First-principles data

Q: What does DFT (PBEsol) give for CrMg$_{3}$O$_{6}$ [#146] (remark: doubtful: two programs disagree under PBEsol)?
A: The reflectance at 589 nm is 45.21 %, the absorption index k at 589 nm is 2.451 and the absorption index k at 193 nm is 0.704.

Task: estimate the DFT (r2SCAN) result for V2Sn [Cmcm] (remark: doubtful: two programs disagree under PBEsol).
Answer: reflectance at 589 nm 52.45 % and absorption index k at 589 nm 2.976

Q: What does DFT (r2SCAN) give for Au$_{3}$LiNaKP$_{2}$ [#160] (remark: doubtful)?
A: The reflectance at 589 nm is 33.48 % and the absorption index k at 589 nm is 1.699.

Q: What does DFT (r2SCAN) give for MoMn$_{3}$O$_{6}$ [#148] (remark: doubtful: two programs disagree under PBEsol)?
A: The reflectance at 589 nm is 10.47 %, the RI at 589 nm is 1.684, the absorption index k at 589 nm is 0.566 and the absorption index k at 193 nm is 1.156.